* FeNi3 [P63/mmc]: r²SCAN compression modulus 212 GPa
* YTaN2 [Pnma, #62]: r²SCAN plasma frequency 1.64 eV, rms Fermi velocity ⟨v_F²⟩^(1/2) 3.76 ×10⁵ m/s, figure of merit ρ0λ 74.5 ×10⁻¹⁶ Ω m², plasma frequency along the direction where it is lowest 1.32 eV, maximum plasma energy ħω_p 1.93 eV, resistivity scaling figure of merit ρλ for the best axis 60.1 ×10⁻¹⁶ Ω m²
* LaPtAuGa2 [P4/nmm, #129]: r²SCAN plasma frequency along the a axis 5.2 eV, Drude plasma energy ħω_p in the c direction 2.7 eV
* GaSBr [C2/m]: LDA (remark: doubtful: it includes the strain energy of another functional's geometry) E_form -0.89 eV per atom
* Mg2Mn(PO4)2 [P21/c, #14]: r2SCAN with spin–orbit coupling magnetocrystalline anisotropy K 0.028 MJ/m³, E_MCA 0.029 meV per magnetic atom
* Rb2Pu2ZrSe6 [C2/m, #12]: r2SCAN+rVV10 energy above hull (E_hull) 5 meV/atom, cohesive energy 4.59 eV per atom, D_calc 5.70 g/cm³, formation enthalpy with spin-orbit coupling -1.733 eV per atom
* MgBe3S2Te2 [Amm2]: r²SCAN lowest zone-centre optic mode frequency (negative when imaginary) 61.92 cm-1
* Mo2AsP [Pmm2, #25], 2 + 2 superlattice: OFR2 density of states within about 0.4 eV of the Fermi energy 0.455 states/eV per atom
* NaV2O4 [Pmmn, #59]: HSE06 calculated smallest direct gap 1.46 eV
* RbLa2CuSe4 [Cmcm, #63]: HSE06 calculated smallest direct gap 1.86 eV, calculated Eg^SOC 1.78 eV
* CuPd3O8 [C2/m]: r2SCAN+rVV10 shifted to the HSE06 gap index of refraction for a-polarized light (589 nm) 2.37, refractive index n for 589 nm light polarised normal to (001) 3.43, b-axis refractive index at 589 nm 3.80
* Ag2Cu4Pt3Sn3 [P3m1, #156]: PET-OMat-S (machine-learned potential) E_form -0.13 eV per atom
* La2Pd4AgP3 [P-4m2, #115]: r²SCAN volume 18.6 A^3/atom
* CaCu3Ir4O12 [Im-3, #204]: r²SCAN interband part of Im ε(ω) at a photon energy of 0.5 eV 20, interband part of Im ε(ω) at a photon energy of 0.75 eV 17, interband part of Im ε(ω) at a photon energy of 1 eV 11, interband part of Im ε(ω) at a photon energy of 1.25 eV 5.5, interband part of Im ε(ω) at a photon energy of 2 eV 4.6
* Er3Mn2Co7 [R-3m, #166]: r²SCAN mean E_vac for a set of vacancies 1.77 eV
* (011) SrLaPt2 surface [Amm2, #38], top layer half a plane of La, then Sr and, on the other side, top layer half a plane of La, then Pt: r²SCAN mean specific surface energy 1.05 J m-2, mean tensile surface stress averaged over in-plane directions 0.5 N/m
* Zr3Fe2Ge4 [C2/m, #12]: r²SCAN E_form -0.55 eV per atom
* K2CdZnCl6 [R-3]: r2SCAN+rVV10 principal EFG component Vzz at the K site 0.98 ×10²¹ V/m², asymmetry parameter of the electric field gradient at K 0.00, abs(CQ) for K 1.43 MHz, highest pure quadrupole resonance frequency of potassium 0.713 MHz, principal EFG component Vzz at the Cd site 1.29 ×10²¹ V/m², asymmetry parameter of the electric field gradient at Cd 0.00
* CaPtSn [Pnma, #62]: r²SCAN spectral width of the hyperbolic regime 0.00 eV, average interband ε₂ between 800 and 2500 nm 34
* Sc4RhZn2In [R-3m, #166]: r²SCAN unscreened intraband plasma energy 3.51 eV, unscreened plasma energy (minimum over polarisation directions) 3.22 eV, lowest plasmon energy 13.05 eV, solar absorptance of an opaque sample 46 %, luminous transmittance T_lum for a 10 nm thin film 33 %, spectral width of the hyperbolic regime 0.00 eV
* C6H3Cl2OTl [P21/c, #14]: r2SCAN+rVV10 me* at 2° from a 0.73 mₑ, effective electron mass in the b direction 14 mₑ, electron effective mass along a direction 2° from the reciprocal axis c* 15 mₑ
* WSb3(PO4)6 [R3, #146]: r2SCAN+U shifted to the HSE06 gap calculated optical absorption onset relative to Eg 0.49 eV, optical absorption edge at 10 μm⁻¹ (direct transitions only) 1.71 eV, coefficient of direct absorption for 589 nm light 0.13 per μm, ideal PCE at 0.5 μm absorber thickness (direct transitions only) 10.6 %
* LaAgAl2Si [I4mm, #107]: r²SCAN CIELAB lightness L* 78, CIELAB a* (+ red, − green) 3, color parameter b* -3, chroma (C*ab) 4
* AgTaO3/NaTaO3 heterostructure, (001) orientation, at the in-plane lattice constant of AgTaO3: a dielectric-dependent hybrid with spin–orbit coupling (remark: this method failed a lab check: barrier for electrons) conduction-band offset (second layer minus the first layer) 0.210 eV
* ZnGeN2 [R-3m, #166]: PBEsol on HSE06 bands with spin–orbit coupling (remark: doubtful) μh,ab (300 K) 52.66 cm²/(V s), hole mobility along the c axis at 300 K 91.92 cm²/(V s), μp (∥ strained plane, avg., 300 K) 72.29 cm²/(V s), μh,⊥ (⊥ to strained plane, T = 300 K) 52.66 cm²/(V s)
* beta-Ga2O3, substitutional aluminum impurity at the gallium site, site 4i at 0.09 0 0.29, in the growth that favours it most: r2SCAN with HSE06 band edges formation energy at the VBM for charge state 0 0.01 eV
* La12Cu5Bi [Immm, #71]: r²SCAN product of resistivity and electron mean free path along the least favourable axis 37.5 ×10⁻¹⁶ Ω m²
* La2Co2I [P-6m2, #187]: r²SCAN density of states within about 0.2 eV of the Fermi energy 0.762 states/eV per atom, orientationally averaged unscreened plasma frequency 2.052 eV, ab-plane unscreened plasma frequency 2.500 eV, intraband plasma energy for polarisation parallel to the c axis 0.366 eV, directionally averaged resistivity–mean free path product 30.56 10⁻¹⁶ Ω m², ρ0λ within the basal plane 20.59 10⁻¹⁶ Ω m²
* Y2NiCu [Amm2, #38]: r²SCAN ρ (I ∥ a) at 300 K 18 uOhm cm, ρ (I ∥ b) at 300 K 22 uOhm cm, c-axis resistivity at 300 K 42 uOhm cm
* (XeF2)(IF5) [I4/m, #87]: r2SCAN+rVV10 E_form -1.41 eV per atom
* GaAlPAs [Pmm2], -1% biaxial strain in the (001) plane: PBEsol volume 21.3 A^3/atom
* superhydrous phase B (Mg10Si3O14(OH)4) [Pnnm, #58]: r²SCAN ⟨q_Bader⟩(Mg) 1.75 e, ⟨q_Bader⟩(H) 0.58 e, ⟨q_Bader⟩(Si) 3.30 e, ⟨q_Bader⟩(O) -1.65 e